Task: estimate the r²SCAN+U+rVV10 result for monoclinic Na2CeTiCl8 (P2/m, #10).
Answer: magnitude of the Ti quadrupole coupling constant 29.2 MHz and frequency of the uppermost Ti NQR line 6.25 MHz

Q: What does r²SCAN+rVV10 give for monoclinic C8H6BrN3S (P21/c, #14)?
A: The 2p-projected electron count per C site in the occupied bands is 2.7, the C 2p-band center vs. VBM (occupied states) is -5.48 eV, the 1s-projected electron count per H site in the occupied bands is 0.6, the H 1s-band center vs. VBM (occupied states) is -6.84 eV, the 2p-projected electron count per N site in the occupied bands is 3.6 and the N 2p-band center vs. VBM (occupied states) is -4.99 eV.

Q: What does r2SCAN give for triclinic Sc4FeGa (P-1, #2)?
A: The formation energy from the elements is -0.23 eV/atom.

Task: estimate the LDA result for a sheet of MoSSe (remark: doubtful).
Answer: CBM depth below vacuum 4.51 eV

Q: What does PET-OMat-S (machine-learned potential) give for rhombohedral Fe4Ni3 (R3m, #160)?
A: The formation energy from the elements is 0.03 eV/atom.

Q: What does r²SCAN and r²SCAN+rVV10 give for triclinic CsSnS3 (P-1, #2)?
A: The highest infrared-active longitudinal optical mode frequency is 368 cm⁻¹.

Task: estimate the r²SCAN+rVV10 result for trigonal PbTb2I2 (P-3m1, #164).
Answer: formation energy from the elements -1.26 eV/atom

Q: What does HSE06 give for tolbachite (CuCl2) (C2/m, #12)?
A: The calculated direct gap E_g^dir is 3.04 eV.

Task: estimate the PBEsol result for hexagonal Zr6PtSb2 (P-62m, #189) ((11-20)-plane biaxial strain: +2.4%).
Answer: average volume per atom 21.9 A^3/atom

Q: What does r²SCAN+rVV10 give for Ag(O2)2F (C2/m)?
A: The E_above_hull is 67 meV/atom, the E_coh per atom is 2.94 eV/atom and the theoretical density is 3.82 g/cm³.

Q: What does r²SCAN shifted to the HSE06 gap give for monoclinic BaPO3F (P21/c, #14)?
A: The threshold energy for direct absorption of 1 per micrometer is 8.12 eV, the calculated energy difference ΔE (absorption onset minus band gap) is 0.80 eV, the threshold energy for direct absorption of 10 per micrometer is 8.77 eV, the linear absorption coefficient (direct transitions, 589 nm) is 0.00 per μm and the limiting efficiency of a 0.5-micrometre-thick solar cell based on the direct absorption spectrum is 0.0 %.

Q: What does r2SCAN give for rhombohedral ordered Sc2CuGa0.5Al0.5 (R-3m, #166)?
A: The abs. cross section per particle volume (small sphere in water, 400–700 nm) is 17 μm²/μm³ and the abs. cross section per particle volume (small sphere in water, 700–1350 nm) is 7.1 μm²/μm³.

Task: estimate the r²SCAN+rVV10 result for triclinic InTaF8 (P-1, #2).
Answer: average volume per atom 15.2 A^3/atom

Task: estimate the r²SCAN+rVV10 result for orthorhombic Cm4O3Br4 (Pmm2, #25).
Answer: E_above_hull 13 meV/atom, E_coh per atom 5.59 eV/atom, theoretical density 9.21 g/cm³, M_tot 0.00 μB per formula unit and SOC-corrected formation energy -2.736 eV/atom

Task: estimate the r²SCAN+rVV10 shifted to the HSE06 gap result for monoclinic C6H12Cl2CuN4O4 (P21/c, #14).
Answer: threshold energy for direct absorption of 1 per micrometer 3.88 eV, calculated energy difference ΔE (absorption onset minus band gap) 0.00 eV, threshold energy for direct absorption of 10 per micrometer 5.66 eV, linear absorption coefficient (direct transitions, 589 nm) 0.00 per μm and limiting efficiency of a 0.5-micrometre-thick solar cell based on the direct absorption spectrum 0.1 %

Q: What does r2SCAN give for Fr2CoO3 (Cmcm)?
A: The avg. spin mag. moment per Co (own + induced) is 4.5 μ_B.

Task: estimate the r²SCAN+rVV10 result for monoclinic Sr6RhPd (C2/m, #12).
Answer: (ρλ)_max (worst transport axis) 51.8 ×10⁻¹⁶ Ω m²

Q: What does HSE06 give for monoclinic Ba2AgP2 (C2/m, #12)?
A: The calculated VBM–CBM gap is 0.44 eV.

Task: estimate the r2SCAN result for tetragonal YGa2Sb (P4/mmm, #123).
Answer: V_zz at the Y nucleus -2.21 ×10²¹ V/m², EFG asymmetry parameter η at the Y site 0.00, V_zz at the Ga nucleus -7.01 ×10²¹ V/m², EFG asymmetry parameter η at the Ga site 0.94, magnitude of the Ga quadrupole coupling constant 29.0 MHz and frequency of the uppermost Ga NQR line 16.5 MHz

Task: estimate the HSE12 result for orthorhombic TiWSi (Pnma, #62).
Answer: near-Fermi-level density of states (DOS, window half-width ≈ 0.4 eV) 0.310 states/eV per atom

Task: estimate the r2SCAN result for α-CdSO4 (calculated at 300 K).
Answer: frequency below which phonons contribute 50% of κ_L 60 cm⁻¹ and frequency below which phonons contribute 90% of κ_L 152 cm⁻¹

Q: What does r²SCAN+rVV10 give for amorphous IGZO (Zn:Ga:In = 38:37:25) (remark: a learned potential made the glass)?
A: The average Z*(Ga) is 2.87 e, the average Z*(In) is 3.18 e, the average Z*(O) is -2.03 e and the average Z*(Zn) is 2.13 e.

Q: What does r2SCAN give for Ag3ClF5 (C2/m)?
A: The average volume per atom is 16.0 A^3/atom.

Q: What does r²SCAN+rVV10 give for cubic GeTe (110) on a zircon-type ZrSiO4 (100) substrate?
A: The ideal work of separation (W_sep) is 0.70 J m⁻², the smallest cross-interface atomic separation is 2.03 Å and the interfacial dipole is 0.13 eV.

Q: What does r²SCAN shifted to the HSE06 gap give for monoclinic K3NbO(HF2)F5 (C2/c, #15)?
A: The refractive index extrapolated to infinite wavelength is 1.48, the electronic dielectric constant is 2.18, the refractive index at a wavelength of 589 nm is 1.49, the optical anisotropy Δn in the long-wavelength limit is 0.102, the Δn(589 nm) is 0.110 and the Abbe value is 62.

Task: estimate the HSE06 result for triclinic C6H9BrN4O (P-1, #2).
Answer: calculated VBM–CBM gap 4.36 eV

Q: What does r²SCANh give for cubic ZnCo2O4 (Fd-3m, #227) (remark: the highest polar mode's)?
A: The ν_TO(Γ) is 688 cm⁻¹.

Q: What does r2SCAN give for monoclinic RbTlAgF6 (C2, #5)?
A: The E_above_hull is 59 meV/atom, the E_coh per atom is 3.21 eV/atom, the theoretical density is 4.75 g/cm³ and the SOC-corrected formation energy is -1.978 eV/atom.

Task: estimate the r2SCAN result for tetragonal NiAl3SiN5 (P-421m, #113).
Answer: average volume per atom 10.0 A^3/atom

Q: What does r²SCAN+rVV10 give for cubic NaF (100) on an orthorhombic MgSiN2 (100) substrate?
A: The ideal work of separation (W_sep) is 0.960 J m⁻², the smallest cross-interface atomic separation is 1.73 Å and the interfacial dipole is -2.93 eV.

Q: What does r²SCAN+rVV10 give for amorphous IGZO (Zn:In:Ga = 50:29:21) (remark: a learned potential made the glass; this method failed its lab check; its conductivities tend to be low)?
A: The 100 K thermal conductivity by the Allen-Feldman (AF) method is 0.453 W/m-K, the 150 K thermal conductivity by the Allen-Feldman (AF) method is 0.584 W/m-K, the 200 K thermal conductivity by the Allen-Feldman (AF) method is 0.671 W/m-K, the 250 K thermal conductivity by the Allen-Feldman (AF) method is 0.730 W/m-K, the 400 K thermal conductivity by the Allen-Feldman (AF) method is 0.820 W/m-K and the 500 K thermal conductivity by the Allen-Feldman (AF) method is 0.846 W/m-K.

Q: What does r2SCAN give for hexagonal Sc2CoAl3 (P63/mmc, #194)?
A: The bulk elastic modulus is 109 GPa.